First-principles data

| crystal | space group | theory | result |
|---|---|---|---|
| Au2Bi2NaRb3 | Pm, No. 6 | DFT-PBEsol | cell volume 281.7 Å³; number of formula units Z 1 |
| Cd4Mg2SSe4Te | C2/m, No. 12 | DFT-PBEsol | cell volume 529.9 Å³; number of formula units Z 2 |
| CN4Zr5 | R-3m, No. 166 | DFT-PBEsol | cell volume (hexagonal axes, Z = 3) 359.5 Å³ |
| W2Te3 | P4/nmm | r2SCAN+rVV10 | cell volume 259.4 Å³; number of formula units Z 2 |
| HgSnCl2 | R-3m | r2SCAN+rVV10 | cell volume (hexagonal axes, Z = 3) 389.4 Å³ |
| CaCsSb | P4/nmm, No. 129 | DFT (r2SCAN) | cell volume (Z = 2) 261.9 Å³ |
| GeSiW | I4mm, No. 107 | DFT-PBE | cell volume (Z = 2) 87.32 Å³ |
| Cu2SSe3SiZn | P1, No. 1 | DFT (r2SCAN) | cell volume (Z = 1) 162.2 Å³ |
| Cu2MnRb2Te4 | C2/m, No. 12 | PET-OMat-S (machine-learned potential) | cell volume 551.6 Å³; number of formula units Z 2; volume per atom 30.65 Å³ |
| Sr2H3NO6 | P-62m | MACE-MPA-0 (machine-learned potential) | cell volume (Z = 1) 142.0 Å³; volume per atom 11.83 Å³ |
| B2 LuMg | - | DFT (r2SCAN) | cell volume 51.32 Å³; number of formula units Z 1; volume per atom 25.66 Å³ |
| Al2AsGa2N3 | P3m1, No. 156 | DFT (LDA) | cell volume (Z = 1) 104.5 Å³; volume per atom 13.06 Å³ |